DFT results

* Ag4BiSb (F-43m): GGA-PBEsol DOS near EF (about ±0.4 eV) 0.360 states/eV per atom